Tl6MgCl8 in Fm-3m by r2SCAN+rVV10 → conventional cell volume 1973 Å³, number of atoms in the cell 60
LiNaHgF6 in P312 by HSE06 → unit cell volume 117.6 Å³, number of formula units Z 1, volume per atom 13.07 Å³
AsP$_{3}$ in R3 by GGA-PBEsol → cell volume V (hexagonal axes, Z = 3) 231.1 Å³
CoMn$_{3}$Si in P2$_{1}$3 by GGA-PBEsol → unit cell volume 212.8 Å³, number of atoms in the cell 20, volume per atom 10.64 Å³
SSe$_{4}$Zn$_{5}$ in R3m by r2SCAN+D3(BJ)-ATM+SOC → cell volume V (hexagonal axes) 654.6 Å³, number of formula units Z 3, volume per atom 21.82 Å³
Mg12C15H16I8Br16 in P1 by r²SCAN → conventional cell volume 1341 Å³, number of formula units Z 1
Ag$_{2}$F$_{6}$Hg in P-1 by r2SCAN+rVV10 → unit-cell volume (Z = 1) 129.0 Å³, volume per atom 14.33 Å³
HfSeTe in P3m1 by r²SCAN → cell volume (3 atoms) 88.68 Å³
Si$_{5}$Sr$_{3}$Tm$_{2}$ in P2$_{1}$/m by r²SCAN → cell volume (Z = 2) 487.2 Å³
Cl$_{4}$HgRbTl in P2$_{1}$/m by r2SCAN+rVV10 → cell volume 428.7 Å³, number of atoms in the cell 14
CdO$_{8}$Sn$_{2}$Zn$_{3}$ in Imm2 by GGA-PBEsol → cell volume V 343.5 Å³, number of atoms in the cell 28
Mo$_{2}$Nb in P4/mmm by LDA → conventional cell volume 93.60 Å³, number of formula units Z 2
Ta2SbO7 in Cc by r2SCAN+rVV10 → unit cell volume (80 atoms) 969.6 Å³
Be$_{18}$Hf$_{17}$NbScTe$_{18}$ in Pmm2 by r²SCAN → volume of the conventional unit cell 1153 Å³, number of formula units Z 1, volume per atom 20.96 Å³
Ga$_{10}$Gd$_{2}$Ni in I4/mmm by PBE+U → unit-cell volume 491.9 Å³, number of atoms in the cell 26, volume per atom 18.92 Å³
AlB$_{4}$N$_{3}$P$_{2}$ in Imm2 by optB88-vdW → unit-cell volume (20 atoms) 188.9 Å³
B$_{2}$Br$_{8}$NaTl in R-3 by r2SCAN+rVV10 → volume of the conventional unit cell (hexagonal axes) 982.4 Å³, number of formula units Z 3, volume per atom 27.29 Å³
CoSiY in P6$_{3}$/mmc by r²SCAN → unit cell volume (Z = 2) 107.4 Å³, volume per atom 17.90 Å³
Al$_{4}$CoPtRh$_{2}$ in Cmmm by GGA-PBEsol → cell volume V (16 atoms) 207.9 Å³, volume per atom 13.00 Å³
BaBe$_{2}$F$_{8}$Na$_{2}$ in R-3m by r²SCAN → conventional cell volume (hexagonal axes) 472.7 Å³, number of atoms in the cell 39
PdSe2 in Pa-3 by LDA → cell volume (12 atoms) 227.4 Å³
GePPd$_{2}$Sr in I4mm by r²SCAN → cell volume V (10 atoms) 187.1 Å³
TmPO4 in I41/amd by r2SCAN+D4 → unit cell volume (24 atoms) 273.1 Å³
zinc-blende cadmium(II) selenide in F-43m by bond-order (force field) → unit cell volume 220.7 Å³, number of atoms in the cell 8, volume per atom 27.59 Å³